barium fluorosilicate(11-20) surface in R-3m (terminated by 2 F over BaSiF2, from the bulk band edges) was studied in r2SCAN meta-GGA, where its surface ionization potential equals 9.30 eV.
Within r2SCAN meta-GGA, Al8Ni3Y3 in C2/m is found to have a nearest-neighbour bond length d(Ni–Al) of 2.42 Å and a nearest-neighbour bond length d(Y–Al) of 2.94 Å.
Within r2SCAN meta-GGA, La2Ir3Ge in R-3m is found to have an electronic DOS at the Fermi energy of 0.58 per eV per atom.
Gd2MgTiO6 in P21/c was studied in r2SCAN meta-GGA, where its Vzz(Gd) equals -14.6 ×10²¹ V/m², its gadolinium electric field gradient (EFG) asymmetry parameter equals 0.28, its magnitude of the Gd quadrupole coupling constant equals 447 MHz, its max. NQR freq. (Gd) equals 226 MHz, its Vzz(Mg) equals 0.29 ×10²¹ V/m² and its magnesium electric field gradient (EFG) asymmetry parameter equals 0.66.
silica in I-42d was studied in r2SCAN meta-GGA, where its elastic constant C11 equals 89.9 GPa, its elastic constant C12 equals -42.2 GPa, its elastic constant C13 equals 16.3 GPa, its elastic constant C33 equals 91.8 GPa, its elastic constant C44 equals 24.3 GPa and its elastic constant C66 equals 32.4 GPa.
Within r2SCAN meta-GGA, GdAlO3 in R-3c is found to have a lowest zone-centre optic mode frequency (negative when imaginary) of 38.64 cm^-1.
Bi2Rh2NbY in Pmn2_1 was studied in r2SCAN meta-GGA (remark: signs depend on the cell's orientation), where its linear EO (Pockels) coefficient r51 equals -1.13 pm/V, its linear EO (Pockels) coefficient r13 equals -1.12 pm/V, its linear EO (Pockels) coefficient r42 equals 1.02 pm/V, its linear EO (Pockels) coefficient r23 equals 0.98 pm/V and its linear EO (Pockels) coefficient r33 equals 0.27 pm/V.
Within r²SCAN+rVV10, Sn2UNa3Se6 in C2/m is found to have a Vzz(Sn) of -0.56 ×10²¹ V/m² and a tin electric field gradient (EFG) asymmetry parameter of 0.52.
Within r2SCAN meta-GGA, Tl3(B12H12)Cl in R-3m is found to have an energy separation ΔE to the next valence band of 0.00 eV.
Within r2SCAN meta-GGA, Ti6ON2 in P-31m is found to have a critical temperature Tc (Coulomb pseudopotential μ* = 0.10) of 1.9 K and a critical temperature Tc (Coulomb pseudopotential μ* = 0.16) of 0.34 K.
Within DFT (PBEsol), ZrHf5O6 in P-6 is found to have a DOS within ~0.4 eV of EF of 0.064 states/eV per atom, a G_VRH of 133.5 GPa, a Young's modulus E in the Hill approximation of 334.1 GPa, a highest Γ-point phonon frequency of the simulation cell of 550.2 cm^-1, a ZrO–HfO mixing energy (P-62m endmembers as reference) of -3.598 meV per atom and a νH of 0.251.
Y2CaS4 in Pnma was studied in r2SCAN meta-GGA, where its modulus of rigidity equals 33 GPa and its elastic modulus equals 84 GPa.
PdSrF4 in I4/mcm was studied in r2SCAN meta-GGA, where its calculated Eg equals 1.68 eV.
Within r²SCAN+rVV10, the (10-14) surface of RbCeSe2 in R-3m (ending in Se over RbCe, from the bulk band edges) is found to have a surface ionization potential of 3.37 eV.
Holes in Sn2ZnMgAs4 in I-4 was studied in HSE06 with spin–orbit coupling, where its Seebeck coefficient S at T = 900 K and doping concentration 1e+18 cm⁻³ equals 620 μV/K, its Seebeck coefficient S at T = 900 K and doping concentration 1e+19 cm⁻³ equals 439 μV/K, its Seebeck coefficient S at T = 900 K and doping concentration 1e+20 cm⁻³ equals 252 μV/K and its Seebeck coefficient S at T = 900 K and doping concentration 1e+21 cm⁻³ equals 110 μV/K.
Experimentally, GeO2 (P42/mnm) has a bulk modulus of 265 GPa (rutile, single crystal, isothermal, K' assumed 4, diamond anvil cell XRD). Within r2SCAN meta-GGA, tetragonal germania is found to have a bulk modulus K of 252 GPa.